DFT results

Y₂Sc₆Zr (space group P6/mmm, no. 191) by r²SCAN → unit cell volume (Z = 1) 235.1 Å³
BaMgTi2O6 (space group Pmm2) by MACE-MPA-0+D3(BJ) (machine-learned potential) → unit-cell volume (10 atoms) 131.8 Å³, volume per atom 13.18 Å³
CsCoF₄ (space group P6̄2m, no. 189) by r2SCAN+U → unit-cell volume 307.4 Å³, number of atoms in the cell 18, volume per atom 17.08 Å³
Mg₄SnSiO₈ (space group F4̄3m, no. 216) by r²SCAN → unit cell volume 581.2 Å³, number of formula units Z 4
Ti₂AgAl (space group P4/mmm, no. 123) by GGA-PBE → volume of the unit cell (4 atoms) 66.50 Å³
BaAl2GaSi (space group I4mm) by rev-vdW-DF2 → cell volume V 221.5 Å³, number of atoms in the cell 10
Sr₂FeVO₆ (space group P4/mmm, no. 123) by GGA-PBEsol → volume of the conventional unit cell (10 atoms) 110.4 Å³, volume per atom 11.04 Å³
Ti3Ru2 (space group P4/mmm) by MACE-MPA-0 (machine-learned potential) → conventional cell volume 150.4 Å³, number of atoms in the cell 10, volume per atom 15.04 Å³
Ga₂AlAs₂Sb (space group I4̄m2, no. 119) by GGA-PBEsol → unit-cell volume 295.9 Å³, number of atoms in the cell 12, volume per atom 24.65 Å³
Mn₃Os₅ (space group Cmmm, no. 65) by r²SCAN → conventional cell volume (Z = 2) 217.4 Å³
CaSnSe₂ (space group C2/m, no. 12) by r²SCAN → cell volume (Z = 2) 214.5 Å³
silver (Ag) (space group Im3̄m, no. 229) by r2SCAN+D3(BJ) → cell volume (2 atoms) 34.10 Å³, volume per atom 17.05 Å³
GaAsSe4 (space group P-42c) by HSE06+D3 → unit cell volume (Z = 2) 353.8 Å³
LiNbSeS (space group P3̄m1, no. 164) by r²SCAN → unit cell volume 136.2 Å³, number of formula units Z 2
TiTaNb₂Ge₂ (space group P4mm, no. 99) by PET-OMAD-S (machine-learned potential) → unit cell volume (Z = 1) 99.73 Å³
In₂Ga₂AlAs₅ (space group I4̄m2, no. 119) by r²SCAN → volume of the unit cell 499.0 Å³, number of formula units Z 2, volume per atom 24.95 Å³